{"formula": "KMnHP3O10", "sg": "C2/c, no. 15", "xc": "r2SCAN+U shifted to the HSE06 gap", "static index of refraction (electronic only)": 1.60, "electronic contribution to the dielectric constant": 2.56, "refractive index at 589 nm": 1.63, "long-wavelength birefringence": 0.108, "birefringence at 589 nm": 0.141, "direct absorption edge (α = 1 μm⁻¹) [eV]": 3.02}
{"formula": "thallium indium vanadium chloride Tl2InVCl6", "sg": "P-1, no. 2", "xc": "r2SCAN+U+rVV10 shifted to the HSE06 gap", "static index of refraction (electronic only)": 2.12, "electronic contribution to the dielectric constant": 4.51, "refractive index at 589 nm": 2.42, "long-wavelength birefringence": 0.072, "birefringence at 589 nm": 0.512, "direct absorption edge (α = 1 μm⁻¹) [eV]": 2.01}
{"formula": "thallium lanthanum neptunium selenide Tl3La2NpSe6", "sg": "C2/m, no. 12", "xc": "r2SCAN+rVV10 shifted to the HSE06 gap", "static index of refraction (electronic only)": 2.74, "electronic contribution to the dielectric constant": 7.51, "refractive index at 589 nm": 3.35, "long-wavelength birefringence": 0.064, "direct absorption edge (α = 1 μm⁻¹) [eV]": 2.04}
{"formula": "Na2LiP3O9·4H2O", "sg": "P-1, no. 2", "xc": "r2SCAN shifted to the HSE06 gap", "static index of refraction (electronic only)": 1.48, "electronic contribution to the dielectric constant": 2.20, "refractive index at 589 nm": 1.49, "long-wavelength birefringence": 0.029, "birefringence at 589 nm": 0.030, "Abbe no.": 83}
{"formula": "magnesium cadmium manganese telluride MgCd2MnTe4", "sg": "Pmm2, no. 25", "xc": "r2SCAN+rVV10 shifted to the HSE06 gap", "static index of refraction (electronic only)": 2.53, "electronic contribution to the dielectric constant": 6.40, "refractive index at 589 nm": 2.80, "long-wavelength birefringence": 0.011, "birefringence at 589 nm": 0.015, "direct absorption edge (α = 1 μm⁻¹) [eV]": 2.41}
{"formula": "C8H6Br2CuN2", "sg": "C2/m, no. 12", "xc": "r2SCAN+rVV10 shifted to the HSE06 gap", "static index of refraction (electronic only)": 2.00, "electronic contribution to the dielectric constant": 3.99, "refractive index at 589 nm": 2.11, "long-wavelength birefringence": 0.271, "birefringence at 589 nm": 0.286, "direct absorption edge (α = 1 μm⁻¹) [eV]": 2.69}
{"formula": "barium lanthanum silver sulfide BaLaAgS3", "sg": "Pnma, no. 62", "xc": "r2SCAN+rVV10 shifted to the HSE06 gap", "static index of refraction (electronic only)": 2.40, "electronic contribution to the dielectric constant": 5.78, "refractive index at 589 nm": 2.55, "long-wavelength birefringence": 0.069, "birefringence at 589 nm": 0.080, "direct absorption edge (α = 1 μm⁻¹) [eV]": 3.17}
{"formula": "CsScP2Se2S5", "sg": "C2, no. 5", "xc": "r2SCAN+rVV10 shifted to the HSE06 gap", "static index of refraction (electronic only)": 2.26, "electronic contribution to the dielectric constant": 5.12, "refractive index at 589 nm": 2.39, "long-wavelength birefringence": 0.114, "birefringence at 589 nm": 0.158, "direct absorption edge (α = 1 μm⁻¹) [eV]": 2.98}
{"formula": "francium potassium americium chloride Fr2KAmCl6", "sg": "Fm-3m, no. 225", "xc": "r2SCAN+rVV10 shifted to the HSE06 gap", "static index of refraction (electronic only)": 1.61, "electronic contribution to the dielectric constant": 2.59, "refractive index at 589 nm": 1.63, "Abbe no.": 47, "direct absorption edge (α = 1 μm⁻¹) [eV]": 3.20, "calculated onset–gap separation (E_onset − E_gap) [eV]": 0.10}
{"formula": "radium molybdenum fluoride Ra2MoF8", "sg": "C2/m, no. 12", "xc": "r2SCAN+U shifted to the HSE06 gap", "static index of refraction (electronic only)": 1.54, "electronic contribution to the dielectric constant": 2.38, "refractive index at 589 nm": 1.56, "long-wavelength birefringence": 0.043, "birefringence at 589 nm": 0.048, "direct absorption edge (α = 1 μm⁻¹) [eV]": 5.54}
{"formula": "Hf2O(PO4)2", "sg": "Cmce", "xc": "r2SCAN shifted to the HSE06 gap", "static index of refraction (electronic only)": 1.74, "electronic contribution to the dielectric constant": 3.03, "refractive index at 589 nm": 1.76, "long-wavelength birefringence": 0.111, "birefringence at 589 nm": 0.120, "Abbe no.": 56}
{"formula": "lanthanum yttrium palladium selenide LaYPdSe3", "sg": "P21/m, no. 11", "xc": "r2SCAN shifted to the HSE06 gap", "static index of refraction (electronic only)": 3.09, "electronic contribution to the dielectric constant": 9.57, "refractive index at 589 nm": 3.44, "long-wavelength birefringence": 0.051, "birefringence at 589 nm": 0.487, "direct absorption edge (α = 1 μm⁻¹) [eV]": 0.88}
{"formula": "GaMo4Te4S4", "sg": "F-43m, no. 216", "xc": "r2SCAN shifted to the HSE06 gap", "static index of refraction (electronic only)": 3.40, "electronic contribution to the dielectric constant": 11.5, "refractive index at 589 nm": 3.85, "direct absorption edge (α = 1 μm⁻¹) [eV]": 1.07, "calculated onset–gap separation (E_onset − E_gap) [eV]": 0.22, "direct absorption edge (α = 10 μm⁻¹) [eV]": 2.40}
{"formula": "Na4FeH6", "sg": "P4/mnc", "xc": "r2SCAN shifted to the HSE06 gap", "static index of refraction (electronic only)": 1.70, "electronic contribution to the dielectric constant": 2.90, "refractive index at 589 nm": 1.75, "long-wavelength birefringence": 0.015, "birefringence at 589 nm": 0.019, "Abbe no.": 21}
{"formula": "actinium copper gallium sulfide AcCu2GaS4", "sg": "I222, no. 23", "xc": "r2SCAN shifted to the HSE06 gap", "static index of refraction (electronic only)": 2.58, "electronic contribution to the dielectric constant": 6.64, "refractive index at 589 nm": 2.78, "long-wavelength birefringence": 0.075, "birefringence at 589 nm": 0.097, "direct absorption edge (α = 1 μm⁻¹) [eV]": 2.49}
{"formula": "cesium indium iodide CsInI4", "sg": "P21/c, no. 14", "xc": "r2SCAN+rVV10 shifted to the HSE06 gap", "static index of refraction (electronic only)": 1.99, "electronic contribution to the dielectric constant": 3.94, "refractive index at 589 nm": 2.07, "long-wavelength birefringence": 0.028, "birefringence at 589 nm": 0.030, "Abbe no.": 14}